First-principles data

the barium titanium oxide BaTiO₃ (Amm2, No. 38) (+2.25% shear strain between [100] and [001]) was studied in DFT-r2SCAN, where its energy difference ΔE with respect to the unstrained lattice equals 1.734 meV atom⁻¹ and its σ_shear equals 2.238 GPa.
ordered CdSnAs₀.₅Sb₁.₅ (C2, No. 5) (+3% uniaxial strain along [100]) was studied in DFT-PBEsol, where its energy difference ΔE with respect to the unstrained lattice equals 3.892 meV atom⁻¹ and its σ_uniaxial (tensile > 0) equals 1.312 GPa.
beta-TeO₃ (+1.6% biaxial strain in the (10-10) plane) was studied in DFT (LDA), where its energy difference ΔE with respect to the unstrained lattice equals 4.571 meV atom⁻¹ and its average in-plane stress (σ_xx + σ_yy)/2 (tensile > 0) equals 4.372 GPa.
Tl2Te (P-3m1) (+3% biaxial strain in the (0001) plane) was studied in DFT-r2SCAN, where its energy difference ΔE with respect to the unstrained lattice equals 5.623 meV atom⁻¹ and its average in-plane stress (σ_xx + σ_yy)/2 (tensile > 0) equals 0.839 GPa.
Within PET-MAD-S 1.6 (machine-learned potential), In₅GaAs₃PSb₂ (P1, No. 1) (-2.4% biaxial strain in the (010) plane) is found to have an energy difference ΔE with respect to the unstrained lattice of 7.673 meV atom⁻¹ and an average in-plane stress (σ_xx + σ_yy)/2 (tensile > 0) of -1.825 GPa.
Within PET-OMat-S (machine-learned potential), InF3 (R-3c) (-1.5% biaxial strain in the (0001) plane) is found to have an energy difference ΔE with respect to the unstrained lattice of 0.419 meV atom⁻¹ and an average in-plane stress (σ_xx + σ_yy)/2 (tensile > 0) of -0.284 GPa.
BaGe₄O₉ (P321, No. 150) (+1.6% biaxial strain in the (11-20) plane, other dimensions held) was studied in MACE-MPA-0 (machine-learned potential), where its energy difference ΔE with respect to the unstrained lattice equals 4.589 meV atom⁻¹ and its average in-plane stress (σ_xx + σ_yy)/2 (tensile > 0) equals 3.225 GPa.
Within DFT-PBEsol, the barium aluminum oxide BaAl₂O₄ (Ama2, No. 40) (+1% biaxial strain in the (001) plane) is found to have an energy difference ΔE with respect to the unstrained lattice of 1.654 meV atom⁻¹ and an average in-plane stress (σ_xx + σ_yy)/2 (tensile > 0) of 1.787 GPa.
MgZnO2 (P4/mmm) (+3% uniaxial strain along [110]) was studied in rigid-ion Morse (force field), where its energy difference ΔE with respect to the unstrained lattice equals 5.470 meV atom⁻¹ and its σ_uniaxial (tensile > 0) equals 5.915 GPa.
Within MACE-MPA-0 (machine-learned potential), hexagonal Gd₂O₃ (+1.12% shear strain between [1-100] and [0001]) is found to have an energy difference ΔE with respect to the unstrained lattice of 0.355 meV atom⁻¹ and a σ_shear of 0.708 GPa.
the Mn-Al compound MnAl (Pm-3m, No. 221) (+2% biaxial strain in the (111) plane) was studied in SevenNet-l3i5 (machine-learned potential), where its energy difference ΔE with respect to the unstrained lattice equals 7.380 meV atom⁻¹ and its average in-plane stress (σ_xx + σ_yy)/2 (tensile > 0) equals 4.364 GPa.
Within MS1, AlGe₂Sb (I-42d, No. 122) (+0.8% biaxial strain in the (001) plane) is found to have an energy difference ΔE with respect to the unstrained lattice of 1.091 meV atom⁻¹ and an average in-plane stress (σ_xx + σ_yy)/2 (tensile > 0) of 0.847 GPa.
the cesium potassium cobalt selenide Cs₂KCo₃Se₆ (C2/m, No. 12) (+2.4% biaxial strain in the (100) plane) was studied in MACE-MPA-0 (machine-learned potential), where its energy difference ΔE with respect to the unstrained lattice equals 4.871 meV atom⁻¹ and its average in-plane stress (σ_xx + σ_yy)/2 (tensile > 0) equals 1.350 GPa.
NbAs2 (C2/m) (+1.5% biaxial strain in the (001) plane, other dimensions held) was studied in r²SCANh+SOC, where its energy difference ΔE with respect to the unstrained lattice equals 8.457 meV atom⁻¹ and its average in-plane stress (σ_xx + σ_yy)/2 (tensile > 0) equals 4.853 GPa.
the magnesium phosphide Mg₃P₂ (C2/m, No. 12) (-2.4% biaxial strain in the (001) plane, other dimensions held) was studied in DFT-PBEsol, where its energy difference ΔE with respect to the unstrained lattice equals 11.11 meV atom⁻¹ and its average in-plane stress (σ_xx + σ_yy)/2 (tensile > 0) equals -3.914 GPa.
ordered Sn₀.₅Ge₀.₅O₂ (I-4m2, No. 119) (-1% biaxial strain in the (001) plane) was studied in rigid-ion Morse (force field), where its energy difference ΔE with respect to the unstrained lattice equals 2.620 meV atom⁻¹ and its average in-plane stress (σ_xx + σ_yy)/2 (tensile > 0) equals -3.613 GPa.
the silver copper selenide Ag₃CuSe₂ (R32, No. 155) (-0.5% biaxial strain in the (11-20) plane) was studied in DFT-r2SCAN, where its energy difference ΔE with respect to the unstrained lattice equals 0.282 meV atom⁻¹ and its average in-plane stress (σ_xx + σ_yy)/2 (tensile > 0) equals -0.432 GPa.
the hafnium germanide Hf₂Ge (I4/mcm, No. 140) (-1.6% biaxial strain in the (110) plane) was studied in DFT-r2SCAN (remark: doubtful), where its energy difference ΔE with respect to the unstrained lattice equals 9.349 meV atom⁻¹.
Within DFT-r2SCAN, cubic GaAs (+2% biaxial strain in the (110) plane, other dimensions held) is found to have an energy difference ΔE with respect to the unstrained lattice of 9.482 meV atom⁻¹ and an average in-plane stress (σ_xx + σ_yy)/2 (tensile > 0) of 3.321 GPa.
Ba₂Sr₄N₃H₃ (C2/m, No. 12) (+1.5% biaxial strain in the (010) plane, other dimensions held) was studied in DFT-r2SCAN, where its energy difference ΔE with respect to the unstrained lattice equals 2.481 meV atom⁻¹ and its average in-plane stress (σ_xx + σ_yy)/2 (tensile > 0) equals 1.243 GPa.
Within DFT-r2SCAN, the zinc nitride ZnN₆ (C2, No. 5) (-2.4% biaxial strain in the (001) plane) is found to have an energy difference ΔE with respect to the unstrained lattice of 2.573 meV atom⁻¹ and an average in-plane stress (σ_xx + σ_yy)/2 (tensile > 0) of -1.241 GPa.
Within rev-vdW-DF2, ordered Zr₀.₅Ti₀.₅S₂ (P2/m, No. 10) (+1.5% biaxial strain in the (100) plane) is found to have an energy difference ΔE with respect to the unstrained lattice of 4.608 meV atom⁻¹ and an average in-plane stress (σ_xx + σ_yy)/2 (tensile > 0) of 2.337 GPa.
Within DFT-PBEsol, RbAuSe (Cmcm) (-1% biaxial strain in the (001) plane) is found to have an energy difference ΔE with respect to the unstrained lattice of 0.634 meV atom⁻¹ and an average in-plane stress (σ_xx + σ_yy)/2 (tensile > 0) of -0.304 GPa.
Within Stillinger-Weber (force field), ordered HgS₀.₅Te₀.₅ (P-4m2, No. 115) (+3% biaxial strain in the (001) plane, other dimensions held) is found to have an energy difference ΔE with respect to the unstrained lattice of 17.14 meV atom⁻¹ and an average in-plane stress (σ_xx + σ_yy)/2 (tensile > 0) of 3.033 GPa.